Simulation summary

| crystal | space group | functional | result |
|---|---|---|---|
| monoclinic La2Zn2Al3 | C2/m | r²SCAN | modulus of rigidity (G) 42.6 GPa; Young's modulus 104 GPa; ν 0.22; mass density 5.28 g/cm³; modulus of hydrostatic compression 61.3 GPa; elastic anisotropy (universal index) 0.83 |
| monoclinic Fe5Ga | C2/m | r²SCAN | modulus of rigidity (G) 82.9 GPa; Young's modulus 213 GPa; ν 0.28; mass density 8.07 g/cm³; modulus of hydrostatic compression 163 GPa; elastic anisotropy (universal index) 1.8 |
| tetragonal TaNb9O | P4/mmm | r²SCAN | modulus of rigidity (G) 33 GPa; Young's modulus 93 GPa |
| orthorhombic BaTeF6 | Fdd2 | r²SCAN | modulus of rigidity (G) 17.5 GPa; Young's modulus 45.0 GPa; ν 0.28; mass density 4.88 g/cm³; modulus of hydrostatic compression 33.9 GPa; elastic anisotropy (universal index) 0.64 |
| rhombohedral Sr2Pd6GaP | R-3m | r²SCAN | modulus of rigidity (G) 24.9 GPa; Young's modulus 68.8 GPa; ν 0.38; mass density 7.47 g/cm³; modulus of hydrostatic compression 95.5 GPa; elastic anisotropy (universal index) 1.3 |
| cubic Y6In2ON | Fm-3m | r²SCAN | modulus of rigidity (G) 62.7 GPa; Young's modulus 152 GPa; ν 0.22; mass density 5.99 g/cm³; modulus of hydrostatic compression 89.2 GPa; elastic anisotropy (universal index) 0.00 |
| CsZn4As3 | P4/mmm | r²SCAN | modulus of rigidity (G) 23.7 GPa; Young's modulus 59.0 GPa; ν 0.24; mass density 5.52 g/cm³; modulus of hydrostatic compression 37.3 GPa; elastic anisotropy (universal index) 0.60 |
| monoclinic Ca2Ir2Si2B | C2/m | r²SCAN | modulus of rigidity (G) 61.0 GPa; Young's modulus 153 GPa; ν 0.25; mass density 7.12 g/cm³; modulus of hydrostatic compression 101 GPa; elastic anisotropy (universal index) 0.59 |
| Rb6Si2O7 | P21/c | r²SCAN | modulus of rigidity (G) 20.1 GPa; Young's modulus 51.9 GPa; ν 0.29; mass density 3.95 g/cm³; modulus of hydrostatic compression 41.6 GPa; elastic anisotropy (universal index) 0.16 |
| tetragonal SrAu3Si | P4/nmm | r²SCAN | modulus of rigidity (G) 26.9 GPa; Young's modulus 73.3 GPa; ν 0.36; mass density 11 g/cm³; modulus of hydrostatic compression 86.8 GPa; elastic anisotropy (universal index) 1.1 |
| triclinic K3Cu2HP4O14 | P-1 | r²SCAN | modulus of rigidity (G) 25.7 GPa; Young's modulus 64.7 GPa; ν 0.26; mass density 3.05 g/cm³; modulus of hydrostatic compression 36.9 GPa; elastic anisotropy (universal index) 2.3 |
| orthorhombic BaBiS2F | Pmn21 | r2SCAN+rVV10 | modulus of rigidity (G) 17 GPa; Young's modulus 45 GPa |
| trigonal Sc2CF2 | P-3m1 | r²SCAN | modulus of rigidity (G) 56 GPa; Young's modulus 133 GPa |
| Li4WO5 | I4 | r²SCAN | modulus of rigidity (G) 63 GPa; Young's modulus 148 GPa |
| orthorhombic LaTi2Sn | Cmcm | r²SCAN | modulus of rigidity (G) 38.1 GPa; Young's modulus 97.1 GPa; ν 0.28; mass density 5.96 g/cm³; modulus of hydrostatic compression 72.4 GPa; elastic anisotropy (universal index) 1.6 |
| monoclinic Zn2NiWO6 | P21/c | r2SCAN+U | modulus of rigidity (G) 80.0 GPa; Young's modulus 209 GPa; ν 0.31; mass density 7.62 g/cm³; modulus of hydrostatic compression 180 GPa; elastic anisotropy (universal index) 0.12 |